Q: What does r²SCAN+rVV10 give for SrMgSnCl₆ [P4₂nm, no. 102]?
A: The Mg NQCC (absolute value) is 1.41 MHz, the highest nuclear quadrupole resonance frequency of magnesium is 0.397 MHz, the Vzz at the Sn nucleus is -1.71 ×10²¹ V/m² and the asymmetry parameter of the electric field gradient at Sn is 0.66.

Task: estimate the r²SCAN result for ZnBeS₂ [Pmn2₁, no. 31].
Answer: max. polar LO freq. 610 cm⁻¹

Task: estimate the r²SCAN result for La2PtGe [P21/m] (remark: metallic, and in good metals electrons carry most of the heat).
Answer: B/G 2.67, longitudinal acoustic velocity 3.57 km s⁻¹, shear sound velocity 1.79 km s⁻¹, mean acoustic wave velocity 2.00 km s⁻¹, T_Debye 199 K and minimum lattice thermal conductivity κ_min 0.44 W m⁻¹ K⁻¹

Q: What does r²SCAN give for Ba2CaCuGa2F14 [C2/c] (at 300 K)?
A: The heat-carrier mean free path (median) is 14 nm, the median group velocity of heat-carrying phonons is 2.1 km s⁻¹ and the median heat-carrier lifetime is 6.1 ps.

Q: What does GGA-PBEsol give for Cd3ZnTe4 [Amm2] (+3% uniaxial strain along [100])?
A: The lowest ω_opt(Γ) (< 0 if imaginary) is 29.05 cm⁻¹.

Task: estimate the r²SCAN+U shifted to the HSE06 gap result for Fe₂AlO₄ [I4̄m2, no. 119].
Answer: long-wavelength refractive index 3.85, electronic part of the relative permittivity (εel) 14.8, index of refraction at 589 nm 1.73, lowest photon energy with direct absorption coefficient α_dir ≥ 1 μm⁻¹ 0.54 eV, calculated E_onset − Eg 0.00 eV and lowest photon energy with direct absorption coefficient α_dir ≥ 10 μm⁻¹ 0.57 eV

Q: What does GGA-PBEsol give for CsRbK2Cl4 [P2/m]?
A: The static dielectric constant ε0 is 6.

Q: What does r²SCAN give for Hf₃Co₄Ge₂Si₂ [Immm, no. 71]?
A: The Ge NQCC (absolute value) is 35.3 MHz, the highest nuclear quadrupole resonance frequency of germanium is 5.85 MHz, the Vzz at the Si nucleus is -2.28 ×10²¹ V/m² and the asymmetry parameter of the electric field gradient at Si is 0.14.

Q: What does r²SCAN give for Ti₂N₂F [I4/mmm, no. 139]?
A: The bulk modulus B is 223 GPa.

Q: What does strained cells' levels (r²SCAN, without spin-orbit coupling) give for ordered Na₂In₀.₅Ga₁.₅BiSb₇ [Pm, no. 6] (temperature: 600, bands: hse06, carriers: electrons, doping: 19)?
A: The electron deformation potential is 3.1 eV.

Q: What does r²SCAN give for ScNi4P2 [R-3m]?
A: The mass density is 6.56 g/cm3, the decomposition energy (negative if stable) is 125 meV atom⁻¹, the cohesion energy is 4.92 eV/atom and the Fermi-level density of states is 0.77 per eV per atom.

Q: What does r²SCAN give for Na₄(AsO₄)(OH) [Pnma, no. 62]?
A: The ΔEf is -1.8 eV/atom.

Task: estimate the r²SCAN result for HfTiNi [Cmcm, no. 63].
Answer: Vzz at the Hf nucleus 8.13 ×10²¹ V/m², asymmetry parameter of the electric field gradient at Hf 0.19, Hf NQCC (absolute value) 662 MHz, highest nuclear quadrupole resonance frequency of hafnium 141 MHz, Vzz at the Ti nucleus 1.48 ×10²¹ V/m² and asymmetry parameter of the electric field gradient at Ti 0.37

Task: estimate the r²SCAN with HSE06 band edges result for a Fe dopant on a Cu site (Fe_{Cu}) in La₃CuGeS₇ [P6₃, no. 173].
Answer: ZPL for capture of a valence-band hole (initial charge state 0) 1.69 eV, lattice relaxation energy for hole capture by the 0 charge state 0.41 eV, average phonon energy ⟨ħω⟩ for hole trapping at a defect of charge 0 20 meV, lower bound on the Huang–Rhys factor S for hole capture in charge state 0 20.3, classical energy barrier for hole capture by multiphonon emission at charge 0 1.00 eV and vertical emission energy for radiative hole capture by the 0 state 1.28 eV

Task: estimate the r²SCAN+rVV10 result for Os(0001) on TiO2-ended SrTiO3(001) (cubic perovskite structure) (remark: this method failed a lab check: a work of adhesion's change between two substrates).
Answer: W_sep 1.75 J/m^2, adhesion work (no more than twice the surface energy of the metal) 1.75 J/m^2 and wetting angle 121 degrees

Task: estimate the r²SCAN result for CaIrSi₂ [Cmcm, no. 63].
Answer: single-crystal elastic constant C44 55.0 GPa, single-crystal elastic constant C55 37.3 GPa and single-crystal elastic constant C66 29.7 GPa